First-principles data

Task: estimate the Boltzmann equation in PET-MAD, on a structure that the potential relaxed and DFT didn't result for LiBaH3 [Pm-3m] (temperature: 300).
Answer: off-diagonal fraction κOD/κL at room temperature (phonon Boltzmann transport, MLFF) 2.74 %, proportion of heat-carrying phonon scattering due to 4-phonon interactions at room temperature (Peierls-Boltzmann equation, machine-learning force field) 24.6 %, MFP below which phonons contribute 50% of κ_lat at room temperature (ML potential, BTE) 111.3 nm, lattice contribution to the a-axis thermal conductivity at room temperature (MLFF + BTE) 6.81 W/m-K, κ_lat along the b axis at room temperature from the phonon Boltzmann equation with a machine-learned potential 6.81 W/m-K and phonon thermal conductivity along the c axis at room temperature from the BTE with an ML potential 6.81 W/m-K